Computed values

compound; symmetry; system; functional; remark; result
Cu2AlBS4; I-4; Gd on Cu's site, site 2c at 0 0.5 0.25; DFT-HSE06; 4f levels left out; "(2+/+) CTL above the VBM 1.54 eV; (2+/+) CTL below the CBM 1.46 eV; (+/0) CTL above the VBM 2.27 eV; (+/0) CTL below the CBM 0.74 eV; (0/-) CTL above the VBM 2.76 eV; (0/-) CTL below the CBM 0.25 eV"
ordered Ge0.5Si0.5O2; P3121, No. 152; F on the O site (FO), 6c lattice site at (0.13, 0.72, 0.79) in reduced coordinates; r2SCAN with HSE06 band edges; -; "(+/0) CTL above the VBM 4.27 eV; (+/0) CTL below the CBM 2.24 eV; (0/-) CTL above the VBM 4.51 eV; (0/-) CTL below the CBM 1.99 eV"
ordered In0.5Ga0.5N; I-42d, No. 122; Mg on the In site (MgIn); DFT-HSE06; -; "(0/-) CTL above the VBM 0.04 eV; (0/-) CTL below the CBM 1.45 eV"
3R-silver indium oxide; -; N on the O site (NO); r2SCAN with HSE06 band edges; further charges may be stable; "(0/-) CTL above the VBM 0.74 eV; (0/-) CTL below the CBM 0.88 eV"
Mg4Sb2O9; P-3c1, No. 165; Mg-on-Sb antisite (MgSb); DFT-HSE06; -; "(2-/3-) CTL above the VBM 2.90 eV; (2-/3-) CTL below the CBM 1.93 eV"
In3AsP2; Cc, No. 9; S on the P site (SP), site 4a: 0.38 0.42 0.13; DFT-HSE06; -; "(+/0) CTL above the VBM 1.07 eV; (+/0) CTL below the CBM 0.00 eV"
Bi2GeO5; Cmc21, No. 36; Sb on the Ge site (SbGe); r2SCAN with HSE06 band edges; -; "(+/-) CTL above the VBM 2.02 eV; (+/-) CTL below the CBM 1.74 eV"
ordered In0.75Ga0.25P; P-43m, No. 215; interstitial In (In_i); r2SCAN with HSE06 band edges; further charges may be stable; "(+/0) CTL above the VBM 1.56 eV; (+/0) CTL below the CBM 0.01 eV"
ordered Ga0.25Al0.75N; P-43m, No. 215; Si on the Ga site (SiGa); r2SCAN with HSE06 band edges; -; "(+/0) CTL above the VBM 4.53 eV; (+/0) CTL below the CBM 0.10 eV"
SrMg2S3; P-3m1, No. 164; Mg-on-Sr antisite (MgSr); r2SCAN with HSE06 band edges; -; "(2+/+) CTL above the VBM 0.25 eV; (2+/+) CTL below the CBM 3.29 eV; (+/0) CTL above the VBM 0.31 eV; (+/0) CTL below the CBM 3.22 eV"
amorphous ZnSnO3; -; Zr on Sn's site, mean over sites; DFT-HSE06; "this method failed its lab check; a learned potential made the glass"; "(+/0) CTL above the VBM 0.51 eV; (+/0) CTL below the CBM 2.00 eV"
high-barium disilicate; -; K on the Ba site (KBa), on the 8f position with (x, y, z) = (0.16, 0.45, 0.44); r2SCAN with HSE06 band edges; further charges may be stable; "(0/-) CTL above the VBM 1.79 eV; (0/-) CTL below the CBM 4.78 eV"
non-crystalline Al2O3; -; Fe in an interstitial position (Fe_i), average over sites; DFT-r2SCAN; "the same calculation in HSE06 failed its lab check; a learned potential made the glass"; "(3+/2+) CTL above the VBM 0.51 eV; (2+/+) CTL above the VBM 2.61 eV; (+/0) CTL above the VBM 3.83 eV"
Cs2CdSn3Se8; P212121, No. 19; F on the Se site (FSe), site 4a: 0.24 0.63 0.16; r2SCAN+rVV10 with HSE06 band edges; further charges may be stable; "(+/-) CTL above the VBM 1.51 eV; (+/-) CTL below the CBM 0.51 eV"
La3SbS6; Cmc21, No. 36; interstitial S (S_i); r2SCAN+rVV10 with HSE06 band edges; further charges may be stable; "(0/2-) CTL above the VBM 1.05 eV; (0/2-) CTL below the CBM 0.93 eV"
GaN (gallium nitride); -; F in an interstitial position (F_i); DFT-HSE06; -; "(+/-) CTL above the VBM 0.68 eV; (+/-) CTL below the CBM 2.52 eV"
ordered Mg0.2Cd0.8S; R3m, No. 160; Al on the Mg site (AlMg); r2SCAN+rVV10 with HSE06 band edges; -; "(+/0) CTL above the VBM 2.35 eV; (+/0) CTL below the CBM 0.04 eV"
Sr(OH)2 (strontium hydroxide); Pnma, No. 62; O-site vacancy (VO); DFT-HSE06; further charges may be stable; "(2+/0) CTL above the VBM 3.21 eV; (2+/0) CTL below the CBM 2.70 eV"
hexagonal La2O3; P-3m1; Sr on La's site next to interstitial H; DFT-r2SCAN; -; (0/2-) CTL above the VBM 2.73 eV
MgAs2; I4122, No. 98; O on the As site (OAs); DFT-HSE06; -; "(+/0) CTL above the VBM 0.58 eV; (+/0) CTL below the CBM 0.91 eV; (0/-) CTL above the VBM 0.70 eV; (0/-) CTL below the CBM 0.78 eV"
K2HfH6; P-62m, No. 189; Hf-on-K antisite (HfK); r2SCAN with HSE06 band edges; -; "(0/-) CTL above the VBM 4.38 eV; (0/-) CTL below the CBM 0.50 eV"
Ag2(NO3)Br; Pnma, No. 62; F on the O site (FO), 4c lattice site at (0.29, 0.25, 0.71) in reduced coordinates; r2SCAN with HSE06 band edges; By its imaginary polar vibration the perfect crystal would distort at 0 K, and these numbers are for the undistorted form; "(0/-) CTL above the VBM 1.05 eV; (0/-) CTL below the CBM 2.07 eV"
SrZr4(AsO4)6; R-3, No. 148; Al on the Zr site (AlZr), 6c lattice site at (0, 0, 0.15) in reduced coordinates; r2SCAN with HSE06 band edges; further charges may be stable; "(0/-) CTL above the VBM 1.79 eV; (0/-) CTL below the CBM 4.61 eV"
GaAs (gallium arsenide); -; N–Te complex (NAs–TeAs); DFT-HSE06; "the host may rearrange around N_As–Te_As(-1); at or just beyond a band edge in HSE06"; "(+/-) CTL above the VBM 1.35 eV; (+/-) CTL below the CBM 0.00 eV"